Simulation summary

formula	space group	case	theory	result
SnCO3	Pnma	119Sn Mössbauer spectrum	r2SCAN+rVV10	Sn Mössbauer shift δ (w.r.t. CaSnO3 or SnO2) 3.65 mm/s; Sn Mössbauer ΔEQ 1.67 mm/s; electric field gradient (EFG) Vzz at tin nuclei -19.9 ×10²¹ V/m²; EFG asymmetry (Sn) 0.25
half-Heusler TmAuSn	-	Mössbauer hyperfine parameters of 119Sn	r2SCAN meta-GGA	Sn Mössbauer shift δ (w.r.t. CaSnO3 or SnO2) 1.69 mm/s; Sn Mössbauer ΔEQ 0.00 mm/s
Ba2Au6SnSi	R-3m	Mössbauer hyperfine parameters of 119Sn	r2SCAN meta-GGA	Sn Mössbauer shift δ (w.r.t. CaSnO3 or SnO2) 1.62 mm/s; Sn Mössbauer ΔEQ -0.18 mm/s; electric field gradient (EFG) Vzz at tin nuclei 2.22 ×10²¹ V/m²; EFG asymmetry (Sn) 0.00
La3Ni8Sn	R3m	119Sn Mössbauer spectrum	r2SCAN meta-GGA	Sn Mössbauer shift δ (w.r.t. CaSnO3 or SnO2) 1.96 mm/s; Sn Mössbauer ΔEQ -0.05 mm/s; electric field gradient (EFG) Vzz at tin nuclei 0.66 ×10²¹ V/m²; EFG asymmetry (Sn) 0.00
Hf4Fe2In3Sn2	P2/m	Mössbauer hyperfine parameters of 119Sn	r2SCAN meta-GGA	Sn Mössbauer shift δ (w.r.t. CaSnO3 or SnO2) 1.86 mm/s; Sn Mössbauer ΔEQ 1.21 mm/s; electric field gradient (EFG) Vzz at tin nuclei -14.5 ×10²¹ V/m²; EFG asymmetry (Sn) 0.17
La5Ru2Sn	I4/mcm	Mössbauer hyperfine parameters of 119Sn	r2SCAN meta-GGA	Sn Mössbauer shift δ (w.r.t. CaSnO3 or SnO2) 1.85 mm/s; Sn Mössbauer ΔEQ 0.28 mm/s; electric field gradient (EFG) Vzz at tin nuclei -3.42 ×10²¹ V/m²; EFG asymmetry (Sn) 0.00
InSn(BF4)F2	C2	119Sn Mössbauer spectrum	r2SCAN+rVV10	Sn Mössbauer shift δ (w.r.t. CaSnO3 or SnO2) 3.46 mm/s; Sn Mössbauer ΔEQ 2.60 mm/s; electric field gradient (EFG) Vzz at tin nuclei -29.7 ×10²¹ V/m²; EFG asymmetry (Sn) 0.60
Y3Rh3In2Sn	Amm2	Mössbauer hyperfine parameters of 119Sn	r2SCAN meta-GGA	Sn Mössbauer shift δ (w.r.t. CaSnO3 or SnO2) 1.69 mm/s; Sn Mössbauer ΔEQ 0.18 mm/s; electric field gradient (EFG) Vzz at tin nuclei -2.00 ×10²¹ V/m²; EFG asymmetry (Sn) 0.67
MgInSn	I4mm	Mössbauer hyperfine parameters of 119Sn	r2SCAN meta-GGA	Sn Mössbauer shift δ (w.r.t. CaSnO3 or SnO2) 2.66 mm/s; Sn Mössbauer ΔEQ 0.41 mm/s; electric field gradient (EFG) Vzz at tin nuclei -4.98 ×10²¹ V/m²; EFG asymmetry (Sn) 0.00
BaAgGaSn2	I-4m2	Mössbauer hyperfine parameters of 119Sn	r2SCAN meta-GGA	Sn Mössbauer shift δ (w.r.t. CaSnO3 or SnO2) 1.98 mm/s; Sn Mössbauer ΔEQ 1.07 mm/s; electric field gradient (EFG) Vzz at tin nuclei -12.9 ×10²¹ V/m²; EFG asymmetry (Sn) 0.05
Pd21Sn2P6	Fm-3m	Mössbauer hyperfine parameters of 119Sn	r2SCAN meta-GGA	Sn Mössbauer shift δ (w.r.t. CaSnO3 or SnO2) 2.24 mm/s; Sn Mössbauer ΔEQ 0.00 mm/s
Hf5AlSn2	I4/mcm	119Sn Mössbauer spectrum	r2SCAN meta-GGA	Sn Mössbauer shift δ (w.r.t. CaSnO3 or SnO2) 1.59 mm/s; Sn Mössbauer ΔEQ -1.15 mm/s; electric field gradient (EFG) Vzz at tin nuclei 12.2 ×10²¹ V/m²; EFG asymmetry (Sn) 0.92
Hf4InSnB2	P-6m2	119Sn Mössbauer spectrum	r2SCAN meta-GGA	Sn Mössbauer shift δ (w.r.t. CaSnO3 or SnO2) 2.08 mm/s; Sn Mössbauer ΔEQ 2.73 mm/s; electric field gradient (EFG) Vzz at tin nuclei -32.9 ×10²¹ V/m²; EFG asymmetry (Sn) 0.00
CrSnTaO6	P-31c	119Sn Mössbauer spectrum	r2SCAN meta-GGA	Sn Mössbauer shift δ (w.r.t. CaSnO3 or SnO2) 0.13 mm/s; Sn Mössbauer ΔEQ -0.40 mm/s; electric field gradient (EFG) Vzz at tin nuclei 4.80 ×10²¹ V/m²; EFG asymmetry (Sn) 0.00
Y5Ga2Sn2	Cmce	Mössbauer hyperfine parameters of 119Sn	r2SCAN meta-GGA	Sn Mössbauer shift δ (w.r.t. CaSnO3 or SnO2) 1.92 mm/s; Sn Mössbauer ΔEQ -1.12 mm/s; electric field gradient (EFG) Vzz at tin nuclei 13.5 ×10²¹ V/m²; EFG asymmetry (Sn) 0.09
Au3SnBi2	Cmcm	Mössbauer hyperfine parameters of 119Sn	r2SCAN+rVV10	Sn Mössbauer shift δ (w.r.t. CaSnO3 or SnO2) 2.32 mm/s; Sn Mössbauer ΔEQ 0.25 mm/s; electric field gradient (EFG) Vzz at tin nuclei -2.71 ×10²¹ V/m²; EFG asymmetry (Sn) 0.92